With r2SCAN with HSE06 band edges, we obtain for Tm on Mg's site in Mg3V2O8 (R-3m) (in the growth that favours it most) a formation energy with Fermi level at valence band top (charge +1) of -1.77 eV and a formation energy with Fermi level at valence band top (charge 0) of 2.21 eV. With r2SCAN+rVV10, we obtain for rhombohedral In₇Te₁₀ (R32) (evaluated at temperature T = 300 K) a lattice thermal conductivity within one 100 nm grain (a) of 0.29 W/(m K), a lattice thermal conductivity within one 100 nm grain (b) of 0.29 W/(m K) and a lattice thermal conductivity within one 100 nm grain (c) of 0.50 W/(m K). Calculations on AgVICl6 (P1) with r2SCAN+rVV10 yield a magnetic moment of 0.1 μB per atom. Calculations on half-Heusler CuMgBi (F-43m) (at 3 gigapascals) with DFT-HSE06 yield a lowest optical phonon at the zone centre (negative if imaginary) of 152.3 cm⁻¹. With HSE06+D3, we obtain for rhombohedral CS₁₄ (R-3m) (at 1 gigapascals) a lattice constant a of 10.67 Å, a lattice constant c of 11.35 Å, a density of 2.052 g/cm³, a mean distance to the nearest neighbour of 1.936 Å, a shortest distance from C to its first shell of neighbours of 1.541 Å and a longest distance from C to its first shell of neighbours of 1.541 Å. In experiments on CS14 (rhombohedral, R-3m) at ambient pressure, a = 10.668, c = 11.551 Å (single crystal, X-ray diffraction). Calculations on hexagonal La₃CuAl₃Si₂ (P-62m) with DFT-HSE06 yield a lowest optical phonon at the zone centre (negative if imaginary) of 84.73 cm⁻¹. With DFT-HSE06, we obtain for a silicon vacancy in trigonal ScSiTe₃ (P-31m) (remark: further charges may be stable) a transition level above valence band (+2/+1) of 0.38 eV, a transition level below conduction band (+2/+1) of 0.86 eV, a transition level above valence band (+1/0) of 0.48 eV, a transition level below conduction band (+1/0) of 0.76 eV, a transition level above valence band (0/-1) of 0.73 eV and a transition level below conduction band (0/-1) of 0.51 eV. With DFT-r2SCAN, we obtain for rhombohedral Ti₂AlN(10-14) surface (R-3m) (terminated by Ti over AlN) a surface energy of 1.6 J/m². Calculations on orthorhombic Ba₅As₂PO (Cmc2₁) with r2SCAN+rVV10 yield a magnetic moment of 0.0 μB per atom. With r2SCAN+SOC, we obtain for tetragonal Ru₄PdSi₅(110) surface (P4/mmm) (film 8.3 angstroms in thickness) a work function of 4.9 eV. Calculations on Dy3CdO2(BH4)2Br4F (P3) with r2SCAN+rVV10 yield an energy above competing phases of 39 meV/atom. With DFT-PBEsol, we obtain for hexagonal LaFe₂Ge (P6₃/mmc) a transverse speed of sound in a polycrystal of 2.450 km/s and an elastic Debye temperature of 309.2 K. With DFT-HSE06, we obtain for a cadmium vacancy in tetragonal BeCdSi₂P₄ (I-4) a transition level above valence band (-1/-2) of 0.86 eV and a transition level below conduction band (-1/-2) of 1.20 eV. With DFT-r2SCAN, we obtain for cubic KSrSbO₃ (P2₁3) a magnetic moment of 0.0 μB per atom. With DFT-r2SCAN, we obtain for amorphous Fe55B20Co20Ta5 (remark: a learned potential made the glass) a density of 8.36 g/cm³. Calculations on orthorhombic BaSrPt₂Ga₄ (Amm2) with DFT-r2SCAN (remark: metallic, and in good metals electrons carry most of the heat) yield a bulk over shear modulus of 2.43, a longitudinal sound speed of 3.48 km/s, a transverse sound speed of 1.80 km/s, a mean sound speed of 2.01 km/s, a Debye temperature of 211 K and a minimum lattice thermal conductivity of 0.49 W/(m K). With DFT-r2SCAN, we obtain for tetragonal Zr₂VPt₉ (P4/mmm) a quadrupole coupling size (V) of 0.782 MHz and a highest NQR line (V) of 0.168 MHz. With DFT-r2SCAN, we obtain for Pt9Zn2Sb (P4/mmm) a states at the Fermi level of 0.59 per eV per atom. With r2SCAN+rVV10, we obtain for amorphous In57Hf24Zn12Ga7 oxide (remark: a learned potential made the glass) a mean Born charge (Ga) of 3.01 e, a mean Born charge (Hf) of 4.87 e, a mean Born charge (In) of 3.32 e, a mean Born charge (O) of -2.27 e and a mean Born charge (Zn) of 2.20 e. Calculations on monoclinic ditin trioxide (P2₁/c) with optB86b-vdW yield a calculated band gap of 1.7 eV. With r2SCAN with HSE06 band edges, we obtain for MoNi4 on CdS(10-10) (remark: this method failed its lab check) an electron barrier of 0.31 eV and a hole barrier of 1.86 eV. With LAK, we obtain for tetragonal InGa₂BP₄ (P-4m2) (remark: doubtful: it includes the strain energy of another functional's geometry) a formation energy of -0.3 eV per atom. Calculations on the (100) surface of alpha-Sr2V2O7 (P-1) with DFT-r2SCAN yield a surface energy of 0.5 J/m². Calculations on Tl4Cd3F10 (I4/mmm) with DFT-r2SCAN yield an electron mass (in the ab plane) of 0.60 m_e and an electron mass (along c) of 3.1 m_e.